DFT results

We ran r2SCAN on InCr2Ti3N4 (P6_3/mmc, no. 194) and found that its cell volume is 218.8 Å³ and its number of formula units Z is 2.